Computed values

When hafnium palladium antimonide (Hf₂PdSb₃) (space group P4̄m2, tetragonal) is calculated with PBEsol+DMFT, the electronic specific heat coefficient C_el/T is 6.618 mJ/(mol K²).